[r²SCAN] Ba2Sr2P2O (I4/mmm): lowest optical phonon at the zone centre (negative if imaginary) = 54.51 cm⁻¹